DFT results

Crystal  Space group  Functional  Result
monoclinic C$_{7}$H$_{10}$O$_{5}$  P2$_{1}$, No. 4  rVV10  unit-cell volume (44 atoms) 381.0 Å³
tetragonal Ni$_{2}$CuSn  I$\bar{4}$m2, No. 119  r2SCAN+rVV10  unit-cell volume 102.5 Å³; number of formula units Z 2